First-principles data

Compound, Space group, Case, Theory, Result
monoclinic NaLiHgSe₂, "C2/m, #12", -, HSE06, theoretical least direct gap 1.47 eV; theoretical band gap with spin-orbit coupling 1.42 eV; theoretical least direct gap with spin-orbit coupling 1.42 eV
Ca2GaRuO6, P21/c, -, r2SCAN, volume 11 Å³/atom
tetragonal ZrV₄IrGa₂, "I4/mmm, #139", -, r2SCAN, density 8.965 g/cm³; mean distance to the nearest neighbour 2.635 Å; lattice constant a 4.577 Å; lattice constant c 11.08 Å; mean distance from Zr to its 14 nearest neighbours 2.881 Å; mean distance from V to its 14 nearest neighbours 2.850 Å
hexagonal Na₂AgAuTe₂, "P-6m2, #187", -, PBEsol, elastic constant C33 23.25 GPa; elastic constant C44 7.36 GPa; Poisson's ratio (Hill average) 0.335; longitudinal speed of sound in a polycrystal 2.786 km/s; transverse speed of sound in a polycrystal 1.389 km/s; elastic Debye temperature 156.9 K
orthorhombic Ba₂MgCu₃Sb₂P₂, "Pmm2, #25", superlattice with 1/1 periodicity, PET-OMAD-S (machine-learned potential), energy of formation -0.6 eV/atom
monoclinic C₁₈H₁₇NO₄, "P2₁, #4", -, r²SCAN+rVV10, energy above hull 203 meV/atom; cohesive energy 5.07 eV/atom; density 1.42 g/cm³
rhombohedral NiS, "R-3m, #166", -, BEEF-vdW, lowest optical phonon at the zone centre (negative if imaginary) 133.1 cm⁻¹
rhombohedral Sn₄SSeTe₂, "R-3m, #166", -, PET-MAD-S 1.6 (machine-learned potential), shear modulus (Hill average) 23.88 GPa; Young's modulus (Hill average) 60.57 GPa; elastic constant C11 74.28 GPa; elastic constant C12 25.69 GPa; elastic constant C13 32.30 GPa; elastic constant C33 63.44 GPa
tetragonal CaIr₂GaAs, "P4/nmm, #129", -, r2SCAN, states at Fermi level with spin-orbit coupling 0.36 per eV per atom
orthorhombic Sc₃Se₂S, "Immm, #71", +1% [001] uniaxial strain, BLYP, density of states within about 0.2 eV of the Fermi level 0.570 states/eV per atom
B19 TiPd, -, -, r2SCAN, states at the Fermi level per eV per atom of its element (Ti 3d) 1.34; states at the Fermi level per eV per atom of its element (Pd 4d) 0.20
tetragonal Ag₃GeS₄, "I-42m, #121", -, r2SCAN, resistivity from phonons at 300 K (in the basal plane) 176.6 μΩ cm; resistivity from phonons at 300 K (along c) 190.2 μΩ cm; electron-phonon coupling constant λ 0.790; electrons' mean free path at 300 K 1.530 nm